crystal & symmetry & functional & basal spacing of the crystal [Å] & min. interlayer contact length [Å] \\
\hline
NaNbCl6 & P21/c & r2SCAN+rVV10 & 9.36 & 3.53 \\